DFT results

Formula & Space group & Theory & Remark & Magnetic moment [μB per formula unit] \\
\hline
WFeC (tungsten iron carbide) & Pnma, no. 62 & r2SCAN & - & 0.00 \\
C1 Cr1 N2 Nb2 & Immm, no. 71 & LDA (VWN) & - & 0.00 \\
Fe-Pt-Ni compound FePt2Ni & P4/mmm, no. 123 & r2SCAN & - & 4.79 \\
K4Cr2O5 (potassium chromium oxide) & C2/c, no. 15 & PBE+U & - & 0.00 \\
Ti-Mo-Sn compound TiMo2Sn & P4_2/mmc, no. 131 & r2SCAN & - & 0.00 \\
CdI2-type ferrous chloride & - & LDA & other calculations of this phase find no net moment & 4.00 \\
TaV2MoO6 (tantalum vanadium molybdenum oxide) & R3, no. 146 & PBEsol+SOC & doubtful; other calculations of this phase find no net moment & 3.00 \\
Nb-Cu-Co compound NbCuCo4 & F-43m, no. 216 & LDA (VWN) & - & 2.80 \\
FeNbTe4 & P2/m & rev-vdW-DF2 & another spin order may be lower & 0.62 \\
Hf3NiC (hafnium nickel carbide) & Cmcm, no. 63 & r2SCAN & - & 0.00 \\
Mn-Rh-Zn compound MnRh6Zn5 & Cmmm, no. 65 & r2SCAN & - & 0.00 \\
Ca2Ce2H9 (calcium cerium hydride) & I4/mmm, no. 139 & r2SCAN & the magnetic order is undecided & 0.00 \\